First-principles data

| Formula | Space group | Theory | Remark | Magnetic moment per formula unit [μB] |
|---|---|---|---|---|
| PtAu₂MoO₆ | Cmc2₁ | DFT-r2SCAN | - | 0.00 |
| Cr₂MoMn | R-3m | DFT-PBEsol | doubtful: a reported test of magnetic order or of stability may not show what is said of it | 0.25 |
| Mg₂InCr₃S₈ | R-3m | DFT-r2SCAN | - | 0.00 |
| Lu₂PdSi₃ | P6₃/mmc | DFT-r2SCAN | - | 0.00 |
| CsK₂VSe₄ | Pnma | r2SCAN+rVV10 | - | 0.00 |
| Ba₈Rh₂H | C2/m | r2SCAN+rVV10 | - | 0.00 |
| Sr₅Ca₂Hf₇(BO₃)₁₄ | R3 | PBE0 | - | 0.00 |
| LiVCl3 | P6322 | PBE+U | - | 0.00 |
| Cs₃CuF₅ | P4/mbm | PBEsol+U | - | 1.00 |
| LiNi₂ | Imma | PBEsol+SOC | another spin order may be lower | 0.78 |
| AlV₂O₆F·2H₂O | C2/m | r2SCAN+rVV10 | - | 0.00 |
| In₇AlBi₈ | F-43m | r2SCAN+rVV10 | - | 0.00 |
| terbium iron garnet | Ia-3d | MS2 | 4f moments left out | 5.0 |
| BaNi₂Ga₂ | Cmcm | r2SCAN+rVV10 | - | 0.00 |
| Ba₄Ga₈Ge₁₅ | I-42m | DFT-r2SCAN | - | 0.00 |
| CrCl2 | Pnnm | r2SCANh | in its own antiferromagnetic order | 0.00 |